a fit to the RPA's screening (on r²SCAN's bands) predicts that Li2Sn2Se3 in C2/c has a range-separation parameter of 1.13 Å⁻¹.
a fit to the RPA's screening (on r²SCAN's bands) predicts that LiHgBO3 in C2/c has a range-separation parameter of 1.35 Å⁻¹.
a fit to the RPA's screening (on r²SCAN's bands) gives Cu2CdO4 in I41/a a range-separation parameter of 1.40 Å⁻¹.
a fit to the RPA's screening (on r²SCAN's bands) gives LaTiSbO6 in P312 a range-separation parameter of 1.40 Å⁻¹.